First-principles data

With hybrid DFT (HSE06), we obtain for K4Y3USe8 in R-3m a computed band gap of 1.10 eV.